{"formula": "orthorhombic Si2CGe", "sg": "Fmm2", "case": "-0.8% [001] uniaxial strain", "xc": "r²SCAN", "d_max from Si to its first coordination shell [Å]": 1.923, "mean transverse strain ε_trans [%]": 0.187}